Computed values

| Formula | Symmetry | System | Theory | Seebeck coefficient with 10²⁰ electrons per cm³ at 600 K, with scattering in proportion to the density of states [μV/K] | Seebeck coefficient with 10²⁰ holes per cm³ at 600 K, with scattering in proportion to the density of states [μV/K] |
|---|---|---|---|---|---|
| bismuth tellurium iodide | No. 156 | temperature: 600, bands: hse06, doping: 20 | Boltzmann transport with scattering in proportion to the density of states (r2SCAN's bands fitted to HSE06's, with spin-orbit coupling) | -31 | 67 |
| kesterite-type Cu₂SiTe₄Zn | - | temperature: 600, doping: 20 | scattering in proportion to the density of states in r2SCAN with spin-orbit coupling | -65 | 99 |